Simulation summary

Calculations on C4H10CdCl4F6N2 in C2/c with r2SCAN+rVV10 yield a vibrational contribution to the free energy at 50 K of 174 meV/atom, a vibrational contribution to the free energy at 100 K of 172 meV/atom, a vibrational contribution to the free energy at 200 K of 161 meV/atom, a vibrational contribution to the free energy at 298 K of 145 meV/atom, a vibrational contribution to the free energy at 600 K of 71 meV/atom and a vibrational contribution to the free energy at 1000 K of -67 meV/atom. Calculations on matlockite-type BaHCl (001) on a cubic KCl (100) substrate, fit 2 with r2SCAN+rVV10 yield an interface separation energy of 0.179 J m-2, a shortest nearest-neighbor distance across the interface of 3.16 Å and an interfacial dipole energy of 0.707 eV. Calculations on Co4 Ge1 Pt4 in I4/mmm with r2SCAN yield a magnetic moment per atom of 0.92 μB per atom. Calculations on CuAuAl in I4mm with r2SCAN yield a modulus of rigidity of 40.1 GPa, a tensile modulus of 110 GPa, a Poisson's ratio of 0.38, a density ρ of 11.1 g/cm3, a bulk modulus of elasticity of 147 GPa and a universal elastic anisotropy index of 4.9. Calculations on MgCdB4 in Pmmm with PBEsol yield an electronic density of states near the Fermi level (within about 0.4 eV) of 0.202 states/eV per atom. Calculations on In3Ga8Sn3 in Immm with r2SCAN yield a CIELAB lightness L* of 93, a colour parameter a* of 0.00, a b* (CIELAB color) of 0.00 and a chroma C* of 0.00. Calculations on Nb1 O5 Sb1 in Cc with r2SCAN yield a magnetic moment per atom of 0.00 μB per atom. Calculations on As2 Ba1 Sn2 in R-3m with r2SCAN+rVV10 yield an enthalpy of formation of -0.66 eV/atom. Calculations on Co1 In1 Ni4 in Pm with PBEsol+DMFT yield a maximum PM-phase persistent d-shell moment of 1.224 μ_B, a largest equal-time local magnetic moment of any d shell of 1.713 μ_B and a quasiparticle mass enhancement of 2.884. Calculations on KOsOF4 in C2/m with r2SCAN yield a number of 3p electrons per potassium atom in filled states of 6.0, a centre of gravity of the occupied K 3p states with respect to the top of the valence band of -12.18 eV, a number of 5d electrons per osmium atom in filled states of 5.1, a centre of gravity of the occupied Os 5d states with respect to the top of the valence band of -4.69 eV, a number of 2p electrons per oxygen atom in filled states of 4.8 and a centre of gravity of the occupied O 2p states with respect to the top of the valence band of -4.54 eV. Calculations on Cu2GaAlO2(AsO4)2 in P21 with r2SCAN yield a calculated band gap of 1.87 eV. Calculations on Sc2PdZn3 in Fmmm with r2SCAN yield a cell volume per atom of 17.0 Å^3/atom.